DFT results

When Mg2NiSn in P63/mmc, #194 is calculated with r2SCAN, the net magnetic moment is 0.00 μB per atom.
We ran r2SCAN on InHBr2 in Immm and found that its net magnetic moment is 0.00 μB per atom.
When CaCdO2 in Pmmn, #59 is calculated with HSE06, the net magnetic moment is 0.00 μB per atom.
We ran PBE on Ta4RuC3 in R-3m, #166 and found that its net magnetic moment is 0.00 μB per atom.
When ZrBeZn in P63mc, #186 is calculated with r2SCAN, the net magnetic moment is 0.00 μB per atom.
When Tl2HgSiTe4 in I-42m is calculated with HSEsol, the net magnetic moment is 0.00 μB per atom.
We ran r2SCAN+D4 on (N3S4)(Br3) in P21/m, #11 and found that its net magnetic moment is 0.00 μB per atom.
We ran r2SCAN+rVV10 on AgBrCl in C2/m, #12 and found that its net magnetic moment is 0.00 μB per atom.